- La6MgSi2 (Immm): r2SCAN plasma energy ħω_p 1.51 eV, rms electron group velocity at EF 1.90 ×10⁵ m/s, ρ0 × λ 45.7 ×10⁻¹⁶ Ω m², lowest free-carrier plasma energy 1.32 eV, maximum plasma frequency 1.78 eV, ρλ product along the best axis 36.5 ×10⁻¹⁶ Ω m²
- Hf3ZrSn2C2 (P3m1): r2SCAN plasma energy ħω_p 5.00 eV, rms electron group velocity at EF 6.59 ×10⁵ m/s, ρ0 × λ 14.6 ×10⁻¹⁶ Ω m², lowest free-carrier plasma energy 3.24 eV, maximum plasma frequency 5.68 eV, ρλ product along the best axis 12.0 ×10⁻¹⁶ Ω m²
- NbCo4Al5 (P4/mmm): r2SCAN plasma energy ħω_p 3.53 eV, rms electron group velocity at EF 4.25 ×10⁵ m/s, ρ0 × λ 18.7 ×10⁻¹⁶ Ω m², lowest free-carrier plasma energy 3.28 eV, maximum plasma frequency 3.65 eV, ρλ product along the best axis 18.5 ×10⁻¹⁶ Ω m²
- Hf2Te (C2/m): r2SCAN plasma energy ħω_p 2.13 eV, rms electron group velocity at EF 2.66 ×10⁵ m/s, ρ0 × λ 32.3 ×10⁻¹⁶ Ω m², lowest free-carrier plasma energy 1.50 eV, maximum plasma frequency 2.88 eV, ρλ product along the best axis 19.5 ×10⁻¹⁶ Ω m²
- SrMgIr2Si (P4/nmm): r2SCAN plasma energy ħω_p 3.43 eV, rms electron group velocity at EF 6.21 ×10⁵ m/s, ρ0 × λ 26.8 ×10⁻¹⁶ Ω m², lowest free-carrier plasma energy 2.57 eV, maximum plasma frequency 4.71 eV, ρλ product along the best axis 15.2 ×10⁻¹⁶ Ω m²
- Ba6NSe2I3 (C2/m): r²SCAN+rVV10 plasma energy ħω_p 2.23 eV, rms electron group velocity at EF 3.89 ×10⁵ m/s, ρ0 × λ 41.0 ×10⁻¹⁶ Ω m², lowest free-carrier plasma energy 1.83 eV, maximum plasma frequency 2.43 eV, ρλ product along the best axis 35.6 ×10⁻¹⁶ Ω m²
- HfRhZn2 (Pmmn): r2SCAN plasma energy ħω_p 4.21 eV, rms electron group velocity at EF 5.52 ×10⁵ m/s, ρ0 × λ 16.1 ×10⁻¹⁶ Ω m², lowest free-carrier plasma energy 3.71 eV, maximum plasma frequency 4.50 eV, ρλ product along the best axis 15.7 ×10⁻¹⁶ Ω m²
- Ni2Pt (C2/m): r2SCAN plasma energy ħω_p 6.01 eV, rms electron group velocity at EF 3.72 ×10⁵ m/s, ρ0 × λ 6.60 ×10⁻¹⁶ Ω m², lowest free-carrier plasma energy 5.77 eV, maximum plasma frequency 6.27 eV, ρλ product along the best axis 6.14 ×10⁻¹⁶ Ω m²
- Ca2Pd4Zn5 (Fmmm): r2SCAN plasma energy ħω_p 4.15 eV, rms electron group velocity at EF 6.21 ×10⁵ m/s, ρ0 × λ 19.9 ×10⁻¹⁶ Ω m², lowest free-carrier plasma energy 2.99 eV, maximum plasma frequency 5.78 eV, ρλ product along the best axis 11.5 ×10⁻¹⁶ Ω m²
- RbHgTe (Imm2): r²SCAN+rVV10 plasma energy ħω_p 0.63 eV, rms electron group velocity at EF 4.79 ×10⁵ m/s, ρ0 × λ 631 ×10⁻¹⁶ Ω m², lowest free-carrier plasma energy 0.51 eV, maximum plasma frequency 0.73 eV, ρλ product along the best axis 456 ×10⁻¹⁶ Ω m²
- MgPd6P (R-3): r2SCAN plasma energy ħω_p 4.91 eV, rms electron group velocity at EF 5.59 ×10⁵ m/s, ρ0 × λ 12.2 ×10⁻¹⁶ Ω m², lowest free-carrier plasma energy 4.84 eV, maximum plasma frequency 5.04 eV, ρλ product along the best axis 12.1 ×10⁻¹⁶ Ω m²
- MnGaSn (I4/mmm): r2SCAN plasma energy ħω_p 4.73 eV, rms electron group velocity at EF 6.02 ×10⁵ m/s, ρ0 × λ 14.2 ×10⁻¹⁶ Ω m², lowest free-carrier plasma energy 4.62 eV, maximum plasma frequency 4.79 eV, ρλ product along the best axis 13.6 ×10⁻¹⁶ Ω m²
- Sr2LaGa4 (Immm): r2SCAN plasma energy ħω_p 2.35 eV, rms electron group velocity at EF 3.33 ×10⁵ m/s, ρ0 × λ 31.2 ×10⁻¹⁶ Ω m², lowest free-carrier plasma energy 1.18 eV, maximum plasma frequency 2.95 eV, ρλ product along the best axis 21.3 ×10⁻¹⁶ Ω m²
- HfZr8 (I4/mmm): r2SCAN plasma energy ħω_p 5.50 eV, rms electron group velocity at EF 4.38 ×10⁵ m/s, ρ0 × λ 7.60 ×10⁻¹⁶ Ω m², lowest free-carrier plasma energy 5.42 eV, maximum plasma frequency 5.65 eV, ρλ product along the best axis 7.10 ×10⁻¹⁶ Ω m²
- RbAg2MnBr6 (P1): r²SCAN+U+rVV10 plasma energy ħω_p 1.66 eV, rms electron group velocity at EF 3.21 ×10⁵ m/s, ρ0 × λ 59.5 ×10⁻¹⁶ Ω m², lowest free-carrier plasma energy 0.72 eV, maximum plasma frequency 2.45 eV, ρλ product along the best axis 30.0 ×10⁻¹⁶ Ω m²
- FeRuIr (Imm2): r2SCAN plasma energy ħω_p 3.48 eV, rms electron group velocity at EF 2.50 ×10⁵ m/s, ρ0 × λ 11.4 ×10⁻¹⁶ Ω m², lowest free-carrier plasma energy 2.96 eV, maximum plasma frequency 3.99 eV, ρλ product along the best axis 8.62 ×10⁻¹⁶ Ω m²
- Ba2Ag5Au3 (Ibam): r2SCAN plasma energy ħω_p 3.21 eV, rms electron group velocity at EF 6.30 ×10⁵ m/s, ρ0 × λ 32.2 ×10⁻¹⁶ Ω m², lowest free-carrier plasma energy 2.79 eV, maximum plasma frequency 3.41 eV, ρλ product along the best axis 28.6 ×10⁻¹⁶ Ω m²
- ScNi4Ag (F-43m): r2SCAN plasma energy ħω_p 3.09 eV, rms electron group velocity at EF 2.41 ×10⁵ m/s, ρ0 × λ 15.9 ×10⁻¹⁶ Ω m², transport spin polarization 16 %
- Mg6Rh5Pt (Immm): r2SCAN plasma energy ħω_p 6.20 eV, rms electron group velocity at EF 7.38 ×10⁵ m/s, ρ0 × λ 9.83 ×10⁻¹⁶ Ω m², lowest free-carrier plasma energy 5.81 eV, maximum plasma frequency 6.51 eV, ρλ product along the best axis 8.88 ×10⁻¹⁶ Ω m²
- Y8Te (P-62m): r2SCAN plasma energy ħω_p 2.15 eV, rms electron group velocity at EF 2.62 ×10⁵ m/s, ρ0 × λ 28.9 ×10⁻¹⁶ Ω m², lowest free-carrier plasma energy 1.29 eV, maximum plasma frequency 3.25 eV, ρλ product along the best axis 13.0 ×10⁻¹⁶ Ω m²
- Pd5Te2 (C2/c): r2SCAN plasma energy ħω_p 3.06 eV, rms electron group velocity at EF 4.25 ×10⁵ m/s, ρ0 × λ 23.1 ×10⁻¹⁶ Ω m², lowest free-carrier plasma energy 2.96 eV, maximum plasma frequency 3.13 eV, ρλ product along the best axis 22.1 ×10⁻¹⁶ Ω m²
- Th3Ir2Ge4 (C2/m): r2SCAN plasma energy ħω_p 2.33 eV, rms electron group velocity at EF 3.74 ×10⁵ m/s, ρ0 × λ 36.3 ×10⁻¹⁶ Ω m², lowest free-carrier plasma energy 2.08 eV, maximum plasma frequency 2.49 eV, ρλ product along the best axis 33.2 ×10⁻¹⁶ Ω m²
- Ti8In2C3N3 (P-3m1): r2SCAN plasma energy ħω_p 2.18 eV, rms electron group velocity at EF 2.62 ×10⁵ m/s, ρ0 × λ 28.6 ×10⁻¹⁶ Ω m², lowest free-carrier plasma energy 1.47 eV, maximum plasma frequency 2.46 eV, ρλ product along the best axis 22.8 ×10⁻¹⁶ Ω m²
- Ba2Au3Ga4Ge (P-4m2): r2SCAN plasma energy ħω_p 3.86 eV, rms electron group velocity at EF 5.07 ×10⁵ m/s, ρ0 × λ 18.0 ×10⁻¹⁶ Ω m², lowest free-carrier plasma energy 2.10 eV, maximum plasma frequency 4.49 eV, ρλ product along the best axis 13.7 ×10⁻¹⁶ Ω m²